At the r²SCAN+rVV10 level, triclinic Si2C2H3Cl5 in No. 2 shows a computed smallest direct band-gap energy Eg,dir of 5.70 eV.
At the PBE0 level, Y on the Hf site complexed with an interstitial Li atom in monoclinic HfO2 in No. 14 shows a metastable (0/-) CTL above the VBM of 6.01 eV.
According to r²SCAN+rVV10, monoclinic MnC6N2H4Br2 in No. 4 has a formation energy of -0.17 eV/atom.
According to r²SCAN+U, orthorhombic LiMnVO4 in No. 63 has a total magnetic moment per atom of 0.00 μ_B/atom.